DFT results

orthorhombic TlAcFe2O6 in Imm2, #44; r2SCAN+U; separation of the two highest valence bands in the VBM spin channel: 0.39 eV